Simulation summary

r2SCAN+rVV10 predicts that La3Ag3Sb4 (I-43d) has a G of 39.3 GPa, a Young's modulus of elasticity of 99.7 GPa, a Poisson ratio (ν) of 0.27, a ρ of 7.74 g cm⁻³, a bulk modulus of 71.7 GPa and an elastic anisotropy (universal index) of 0.02.